DFT results

| Crystal | Space group | Functional | Remark | Result |
|---|---|---|---|---|
| Zr₅Hg₄C₂N₂ | P3̄m1 | DFT (r2SCAN) | - | cell volume 214.4 Å³; number of atoms in the cell 13 |
| Cu4SnSb | R-3m | DFT (PBEsol) | - | cell volume (hexagonal axes, 18 atoms) 296.3 Å³ |
| PbSiGe2 | P3m1 | PET-MAD-S 1.6 (machine-learned potential) | - | cell volume (Z = 1) 105.5 Å³ |
| AuAgIn4 | P4/mmm | hybrid DFT (HSE06) | - | cell volume (6 atoms) 144.4 Å³ |
| TiMoN₂ | P6̄m2 | PET-OMat-S (machine-learned potential) | - | cell volume (Z = 4) 159.1 Å³; volume per atom 9.944 Å³ |
| SrIr₂Si₂ | I4/mmm | DFT (r2SCAN) | - | cell volume 178.3 Å³; number of atoms in the cell 10; volume per atom 17.83 Å³ |
| CsNaK₂I₄ | P2/m | DFT (PBEsol) | - | cell volume (8 atoms) 352.1 Å³; volume per atom 44.02 Å³ |
| Ba₄NTe₂ | I4/mmm | r2SCAN+rVV10 | - | cell volume 508.9 Å³; number of formula units Z 2 |
| EuRhSi | Pnma | PBE+U | - | cell volume 233.4 Å³; number of formula units Z 4 |
| Pd₂AgGa | P4/mmm | hybrid DFT (HSE06) | - | cell volume (4 atoms) 61.40 Å³ |
| InYO₃ | P3m1 | DFT (PBE) | - | cell volume 66.91 Å³; number of atoms in the cell 5; volume per atom 13.38 Å³ |
| ScSbSeTe₂ | R3m | PBE+D3(BJ) | - | cell volume (hexagonal axes, Z = 3) 416.1 Å³; volume per atom 27.74 Å³ |
| Pb5V3O12Cl | P63/m | r2SCAN+rVV10 | - | cell volume (42 atoms) 668.2 Å³; volume per atom 15.91 Å³ |
| TiFeCoSn | F4̄3m | r2SCAN+rVV10 | doubtful | cell volume 221.1 Å³; number of atoms in the cell 16 |
| UPt4Ag | F-43m | PET-OMat-S (machine-learned potential) | - | cell volume (24 atoms) 430.3 Å³ |
| cubic SrTiO3 | Pm-3m | PBE+D2 | - | cell volume 60.16 Å³; number of formula units Z 1 |
| tetragonal molybdenum dioxide | - | DFT (PBEsol) | - | cell volume 67.66 Å³; number of formula units Z 2 |
| BaMn₂P₂ | I4/mmm | DFT (PBE) | - | cell volume 200.0 Å³; number of atoms in the cell 10 |
| B₅AlN₄As₂ | P3m1 | PET-OMat-S (machine-learned potential) | - | cell volume (12 atoms) 112.1 Å³ |
| chalcopyrite BeSnP₂ | - | MACE-MPA-0 (machine-learned potential) | - | cell volume (16 atoms) 320.2 Å³ |
| NaSrHg₂ | P4/nmm | DFT (r2SCAN) | - | cell volume (Z = 4) 454.6 Å³ |
| Ga₂PAs | P4̄m2 | GFN1-xTB (tight binding) | - | cell volume 186.0 Å³; number of formula units Z 2 |
| U₃Ru₂RhSn₃ | P6̄ | PET-OMat-S (machine-learned potential) | - | cell volume (9 atoms) 188.3 Å³ |
| γ-zirconium monohydride | - | DFT (PBEsol) | - | cell volume 50.77 Å³; number of formula units Z 2 |
| Sb₇Br₃ | C2/m | PBE+D3(BJ) | - | cell volume (Z = 2) 600.8 Å³ |
| MgRh5 | R32 | HISS | - | cell volume (hexagonal axes, Z = 3) 246.7 Å³; volume per atom 13.71 Å³ |
| LiPO3 | R3m | rev-vdW-DF2 | - | cell volume (hexagonal axes) 233.9 Å³; number of atoms in the cell 15 |
| Ag(NO₃)₂ (argentic nitrate) | C2/c | r2SCAN+rVV10 | - | cell volume 488.2 Å³; number of atoms in the cell 36 |
| Ca4Bi4UO13 | P4/m | r2SCAN+rVV10 | - | cell volume 433.2 Å³; number of atoms in the cell 22; volume per atom 19.69 Å³ |
| Zn2InPN4 | Pc | DFT (r2SCAN) | - | cell volume 185.1 Å³; number of formula units Z 2; volume per atom 11.57 Å³ |
| GaN (gallium(III) nitride) | P6₃/mmc | GFN1-xTB (tight binding) | - | cell volume 45.26 Å³; number of atoms in the cell 4 |
| PbSnO₃ (lead metastannate) | Amm2 | DFT (PBE) | - | cell volume (10 atoms) 143.7 Å³; volume per atom 14.37 Å³ |